DFT results

- Ba5Ge2 (C2/c): r2SCAN EFG tensor eigenvalue Vzz for Ge 3.48 ×10²¹ V/m², asymmetry parameter η of the Ge EFG tensor 0.20, modulus of the germanium nuclear quadrupole coupling e²Qq/h 16.5 MHz, highest Ge NQR frequency 2.74 MHz
- AuPt2Y3 (Cmmm): r2SCAN Y 4d partial density of states at the Fermi level per eV per Y atom 0.62, Pt 5d partial density of states at the Fermi level per eV per Pt atom 0.22, Au 5d partial density of states at the Fermi level per eV per Au atom 0.10
- YCsP4O12 (P21/c): HSE06 calculated energy band gap 7.66 eV
- ZnAg2GeTeS3 (Cm): r2SCAN max. principal κL (300 K, BTE, r2SCAN) 1.35 W/(m·K)
- LaYAg (I4mm): r2SCAN intraband plasma frequency 3.65 eV, rms Fermi velocity ⟨v_F²⟩^(1/2) 4.30 ×10⁵ m/s, figure of merit ρ0λ 16.8 ×10⁻¹⁶ Ω m², minimum plasma frequency 2.46 eV, plasma frequency along the direction where it is highest 4.12 eV, product of bulk resistivity and mean free path (ρ0λ) along the optimal axis 13.4 ×10⁻¹⁶ Ω m²
- Cu2ZnTiS4 (I-42m): r2SCAN peak center of the strongest Raman line 363 cm-1, integrated intensity of the strongest Raman line as a percentage of the total 53, Raman efficiency (strongest line) 9900 ×10⁻⁹ per cm per sr, total Raman scattering efficiency 19000 ×10⁻⁹ per cm per sr, ⟨ε∞⟩ 9.91
- LiNaRb2S2 (Ibam): r²SCAN+rVV10 effective mass of electrons 0.33 mₑ
- YSr2SbO6 (Fm-3m): r²SCAN+SOC spin-orbit split-off energy 0.018 eV, spin splitting ΔEVB 0.00 meV, valence-band spin-splitting constant 0.00 eV Å, CB spin splitting 0.00 meV, CB spin-splitting coefficient α 0.00 eV Å
- RbNa3Ga4Se6 (C2/m): r²SCAN+SOC spin splitting ΔEVB 0.00 meV, valence-band spin-splitting constant 0.00 eV Å, CB spin splitting 0.00 meV, CB spin-splitting coefficient α 0.00 eV Å
- HfB2 contact on AlGaN2 (0001): r²SCAN with HSE06 band edges (remark: this method failed its lab check) n-type barrier height 1.98 eV, p-type barrier height 2.21 eV
- AgLaCa2Se4 (P2/m): HSE06+SOC Seebeck coefficient at zero doping and T = 900 K -496 uV/K
- Fe7Co (C2/m), (112) surface, ending in Fe7Co over Fe7Co: r2SCAN directionally averaged tensile surface stress 2.0 N/m
- Mo2O5 (I-4): r²SCAN+U ρ 4.78 g/cm^3
- Ti6AlC4 (Cmcm): r2SCAN unscreened intraband plasma energy 3.11 eV, smallest principal value of unscreened ħω_p 2.44 eV, lowest volume plasmon energy Ep 20.88 eV, solar-weighted absorptance of an optically thick sample 49 %, luminous transmittance of a 10 nm thick film 25 %, spectral width of the indefinite-permittivity range 0.00 eV
- C8H6Se2 (P21/c): rVV10 hole effective mass (harmonic mean over directions) 2.334 mₑ
- ZnCdGa4O8 (F-43m): r2SCAN (remark: doubtful) hole effective mass (harmonic mean over directions) 2.022 mₑ